{"formula": "MgRh5", "sg": "R32", "case": "at p = 12 GPa", "xc": "HSE06", "computed E_gap [eV]": 0.0}